At the phonons alone in r2SCAN, at 300 K level, perovskite-type LaRh3B shows an electron λ_mfp (300 K, r2SCAN) of 8.6 nm.

According to phonons alone in r2SCAN, at 300 K, Mg3Rh2Hg (P4/mmm) has an electron λ_mfp (300 K, r2SCAN) of 22.1 nm.